Computed values

Ag3Br2Cl6Te [C2/m] by r2SCAN+rVV10 → Br atomic magnetic moment μ(Br) 0.06 μB
titanium zinc nitride (Ti3Zn2N) [P4_132] by r2SCAN meta-GGA → Ti atomic magnetic moment μ(Ti) 0.46 μB, N atomic magnetic moment μ(N) -0.06 μB
GdCo9Si4 [I4/mcm] by r2SCAN meta-GGA → Gd atomic magnetic moment μ(Gd) 6.98 μB, Si atomic magnetic moment μ(Si) -0.05 μB
EuGeN2 [I-42d] by r2SCAN meta-GGA → Eu atomic magnetic moment μ(Eu) 6.73 μB, N atomic magnetic moment μ(N) -0.04 μB
Gd2Ge2OSc2 [I4/mmm] by r2SCAN meta-GGA → Gd atomic magnetic moment μ(Gd) 7.20 μB, Sc atomic magnetic moment μ(Sc) 0.10 μB, Ge atomic magnetic moment μ(Ge) -0.10 μB
strontium calcium aluminum germanide (Sr2CaAlGe2) [Ibam] by r2SCAN meta-GGA → Sr atomic magnetic moment μ(Sr) 0.06 μB, Ca atomic magnetic moment μ(Ca) 0.05 μB, Al atomic magnetic moment μ(Al) 0.04 μB
potassium cerium indium chloride (K2CeInCl8) [P2/m] by r2SCAN+U → Ce atomic magnetic moment μ(Ce) 0.99 μB
cesium sodium cerium bromide (CsNa2CeBr6) [R3] by r2SCAN+U → Ce atomic magnetic moment μ(Ce) 1.01 μB